DFT results

- Zr₃O₂ in #167: r2SCAN meta-GGA shear modulus 109 GPa, Young's modulus 274 GPa, Poisson ratio 0.26, density 7.06 g/cm³, hydrostatic bulk modulus 189 GPa, universal anisotropy index 0.27
- KTlPb2Cl8 in P2/m: r²SCAN+rVV10 distance to the next valence band 0.38 eV
- GaTb₃O₆ in #36: r2SCAN meta-GGA hole mass (along c) 0.83 m_e, hole mass (along b) 8.4 m_e, hole mass (along a) 12 m_e
- InF₂ in #15, (111̄) surface, outermost layer a half-occupied layer of In, subsurface F, from the bulk band edges: HSE06 hybrid DFT surface ionization energy 5.76 eV
- Nb₂C(100)/trigonal SiO₂(101̄0): r²SCAN+rVV10 with HSE06 band edges (remark: this method failed a lab check: a barrier's change between two metals on one substrate) electron barrier 2.05 eV, hole barrier 5.82 eV
- ZnCaBaS₃ in #63: r2SCAN meta-GGA electron mass (along a) 0.28 m_e, electron mass (along b) 0.63 m_e, electron mass (along c) 0.93 m_e
- CuPdSrP₂ in #119: r2SCAN meta-GGA quadrupole coupling size (Cu) 2.35 MHz, highest NQR line (Cu) 1.18 MHz, field gradient Vzz (P) 7.38 ×10²¹ V/m², field gradient's asymmetry (P) 0.06
- C5H3ClN2O2 in P1, at 2 GPa: HSE06+D3(BJ) lowest optical phonon at the zone centre (negative if imaginary) 69.93 cm⁻¹
- Ag₂TlNaTe₂ in #164: r²SCAN+rVV10 band centre from the valence band top (filled shells, Te 5s) -11.12 eV, electrons per atom (filled shells, Te 5p) 4.8, band centre from the valence band top (filled shells, Te 5p) -2.40 eV
- NiCo₂VTa₂ in #12: optPBE-vdW density of states within about 0.2 eV of the Fermi level 1.144 states/eV per atom
- Mn2FeGe3 in Cmmm: DFT (PBEsol) phonon-limited resistivity at 300 K 12.0 μΩ cm
- TcRbCl₆ in #166: r²SCAN+rVV10 states at the Fermi level per eV per atom of its element (Tc 4d) 1.04, states at the Fermi level per eV per atom of its element (Cl 3p) 0.25
- CaClI in #12, +3% [001] uniaxial strain, lateral dimensions fixed: HSE06+D3 lowest optical phonon at the zone centre (negative if imaginary) 44.78 cm⁻¹
- TiMnTeO₆ in #163: HSE06 hybrid DFT calculated least direct gap 3.31 eV, calculated band gap with spin-orbit coupling 3.08 eV
- CaIn2GeO6 in R3, R3 order with 60% unlike pairs: HSE06 hybrid DFT calculated band gap 2.61 eV
- Ba3Al2P4 in Pnma, holes: HSE06 + SOC highest power factor over relaxation time (300 K) 7.8 ×10¹⁰ W/(m K² s), highest power factor over relaxation time (600 K) 14 ×10¹⁰ W/(m K² s), highest power factor over relaxation time (900 K) 17 ×10¹⁰ W/(m K² s)
- InAgCuZr in #216: r2SCAN meta-GGA states at the Fermi level 0.34 per eV per atom
- GaPdZr in #187: r2SCAN meta-GGA field gradient Vzz (Pd) 10.0 ×10²¹ V/m², quadrupole coupling size (Pd) 160 MHz, highest NQR line (Pd) 48.0 MHz, field gradient Vzz (Ga) 10.8 ×10²¹ V/m²
- ordered Sn₀.₅Ge₀.₅O₂ in #65, missing Sn atom: r²SCAN with HSE06 band edges transition level above valence band (+1/0) 1.23 eV, transition level below conduction band (+1/0) 1.74 eV, transition level above valence band (0/-3) 1.98 eV, transition level below conduction band (0/-3) 0.99 eV, transition level above valence band (-3/-4) 2.33 eV, transition level below conduction band (-3/-4) 0.64 eV
- PtMo₅ in #65: DFT (PBEsol) (remark: without LO-TO splitting) highest zone-center phonon frequency 242 cm-1
- Al₉NbTa₂ in #139, Si-for-Al substitution (site 4 of 4), 1 out of 36: r2SCAN meta-GGA lattice constant a 3.828 Å, lattice constant c 25.59 Å, mean distance from the doped site to its 12 nearest neighbours 2.804 Å, change in volume per atom -0.353 %
- Ag in #164: DFT-LDA density 10.31 g/cm³, energy above competing phases 95 meV/atom, states at Fermi level 0.27 per eV per atom; vs lab value: Ag (cubic close-packed, Fm-3m): density = 10.5 g/cm³
- MnCu4Sn in F-43m, (100) surface: r2SCAN meta-GGA surface energy 1.39 J/m2
- SnMgCu₂Te₄ in #121, (001) surface, outermost layer a half-occupied layer of Cu, subsurface 2 Te, from the bulk band edges: r²SCAN+rVV10 surface electron affinity 4.38 eV
- ZnIrNb in #63: r2SCAN meta-GGA absorption of a small sphere in water (400 to 700 nm) 11 μm²/μm³, absorption of a small sphere in water (700 to 1350 nm) 4.8 μm²/μm³
- HgCu₂GeSeS₃ in #8, p-type carriers: HSE06 + SOC highest power factor over relaxation time (300 K) 14 ×10¹⁰ W/(m K² s), highest power factor over relaxation time (600 K) 42 ×10¹⁰ W/(m K² s), highest power factor over relaxation time (900 K) 71 ×10¹⁰ W/(m K² s)
- Ca₂PN₃ in #64, (001) surface, t_film = 5.6 Å: r²SCAN+D3(BJ) surface ionization energy 4.20 eV
- ordered In₁.₅Al₀.₅F₃ in #71: r2SCAN meta-GGA field gradient Vzz (Al) 0.74 ×10²¹ V/m², field gradient's asymmetry (Al) 0.64, quadrupole coupling size (Al) 2.61 MHz, highest NQR line (Al) 0.732 MHz
- FeMnLi₃O₆ in #5: r²SCAN+U site moments (Mn) 2.57 μB, site moments (Fe) -2.68 μB
- GaCuPd₂Sc₄ in #166: r2SCAN meta-GGA field gradient's asymmetry (Ga) 0.00, quadrupole coupling size (Ga) 2.80 MHz, highest NQR line (Ga) 1.40 MHz
- Fe₂Y₂Ge₂C in #12: r2SCAN meta-GGA log moment slope with log volume 1.56, hydrostatic bulk modulus 103 GPa
- TaCs₃Se₄ in #62: r²SCAN + SOC valence spin splitting 0.00 meV, valence spin splitting coefficient α 0.00 eV Å, conduction spin splitting 0.00 meV, conduction spin splitting coefficient α 0.00 eV Å